| Compound | Space group | System | Functional | Remark | Result | experiment |
|---|---|---|---|---|---|---|
| PaMnLiO5 | C2/c | - | r²SCAN+U | - | hole mass (at 14° from [101]) 1.6 m_e; hole mass (along b) 3.0 m_e; hole mass (at 8° from [10−1]) 6.6 m_e | - |
| Ti4C2AsS | P-6m2 | - | r2SCAN | - | resistivity times mean free path along worst axis 25.1 ×10⁻¹⁶ Ω m² | - |
| In2TeO6 (indium tellurate) | P321 | neutral point defect V(In), 3f site (0.71, 0, 0.5), under In-rich conditions | r2SCAN | - | formation energy 10.14 eV | - |
| TiCu2Na2Se4 | C2/m | - | r2SCAN | - | field gradient Vzz (Na) -0.33 ×10²¹ V/m²; field gradient's asymmetry (Na) 0.67; quadrupole coupling size (Na) 0.820 MHz; highest NQR line (Na) 0.440 MHz; field gradient Vzz (Cu) 0.85 ×10²¹ V/m²; field gradient's asymmetry (Cu) 0.19 | - |
| PdSr2Si | Amm2 | - | r2SCAN | - | width of hyperbolic range 0.34 eV; mean interband ε2 from 800 to 2500 nm 12 | - |
| KVH2P2O6 | Cmc21 | - | r²SCAN+U shifted to the HSE06 gap | - | onset of direct absorption at 1 per μm 3.27 eV; computed onset above band gap 0.32 eV; onset of direct absorption at 10 per μm 5.18 eV; direct absorption at 589 nm 0.00 per μm; efficiency of an ideal solar cell 0.5 μm thick by direct absorption 2.5 % | - |
| Ru4ZrSc5 | P4/mmm | - | r2SCAN | - | site moments (Zr) 0.41 μB | - |
| Y2(CN2)3 (yttrium carbodiimide) | R-3c | point defect Mg(Y) | HSE06 | further charges may be stable | transition level above valence band (0/-1) 0.64 eV; transition level below conduction band (0/-1) 4.58 eV | - |
| MgIn2Te4 (magnesium indium telluride) | I-4 | - | r²SCAN+rVV10 | - | mean surface energy of the equilibrium shape 0.51 J/m²; share of the equilibrium shape on its main form of face 36 %; flatness of the equilibrium shape 1; elongation of the equilibrium shape 1.06; sphericity of the equilibrium shape 0.96; formation energy of a 5 nm particle -0.467 eV per atom | - |
| CsIOF4 | Pnma | - | r2SCAN | - | electron mass (along a) 1.7 m_e; electron mass (along b) 2.7 m_e | - |
| TiBa2PoO6 | Fm-3m | - | r2SCAN | - | electronic permittivity by r2SCAN 5.97 | - |
| Mg3CaSiN4 | I41/a | point defect Li(Mg), 16f position, fractional coordinates 0.02, 0.09, 0.06, synthesis conditions most favouring the defect | r²SCAN with HSE06 band edges | further charges may be stable | formation energy with Fermi level in mid gap 0.45 eV | - |
| TiCo5 | Cmmm | on the lattice of TiIr5 | PBEsol | doubtful | density of states within about 0.2 eV of the Fermi level 1.068 states/eV per atom; spin polarisation near the Fermi level -61.03 %; largest spin moment on one atom 1.705 μB | - |
| Li4GeO4 (lithium orthogermanate) | Cmcm | 300 K | r2SCAN | - | lattice thermal conductivity within one 100 nm grain (a) 6.8 W/(m K); lattice thermal conductivity within one 100 nm grain (b) 5.9 W/(m K); lattice thermal conductivity within one 100 nm grain (c) 8.3 W/(m K) | - |
| LiNbO3-type ZnTiO3 | R3c | +3% biaxial strain in the (0001) plane, other dimensions held | HSE06 | - | computed band gap 4.56 eV | unstrained ZnTiO3 (R-3): band gap 3.1 eV |
| In12AuLa4 | Im-3m | - | r2SCAN | - | formation energy -0.59 eV per atom | - |
| C12H16CaK2N12O16 | C2/m | point defect V(N), Wyckoff site 4g, x = 0, y = 0.15, z = 0 | r²SCAN+rVV10 with HSE06 band edges | further charges may be stable | transition level above valence band (+1/0) 3.05 eV; transition level below conduction band (+1/0) 3.15 eV; transition level above valence band (0/-1) 4.97 eV; transition level below conduction band (0/-1) 1.23 eV | - |
| WN2 (tungsten dinitride) | P6422 | - | r2SCAN | - | energy above hull 173 meV/atom; cohesive energy 6.15 eV/atom; density 5.65 g/cm³; formation energy with spin-orbit coupling -0.277 eV/atom | WN2 (phase not stated): density 7.7 g/cm³ (298 K) |
| Sr2Zn3P2O14Te2 | P21/c | - | r2SCAN | - | bulk modulus 71 GPa | - |
| zinc-blende ZnSe | F-43m | - | vdW-DF2 | - | computed least direct gap 0.56 eV | band gap 2.7 eV (zincblende, 298 K) |
| InPdCu2 | F-43m | - | r2SCAN | - | interband ε2 (3 eV) 4.3; interband ε2 (5 eV) 5.5 | - |
| orthorhombic MoGe2 (100) covered by tetragonal CuAl2 (110) | - | - | r²SCAN+rVV10 | - | work of separation 2.66 J/m²; shortest distance across 2.34 Å; contact potential -0.42 eV | - |
| NbTiTe4 | P2/m | - | r²SCAN+rVV10 | - | bulk modulus 32 GPa | - |
| BaCaMgAsP | Cmc21 | - | r²SCAN+rVV10 | - | computed band gap 1.03 eV | - |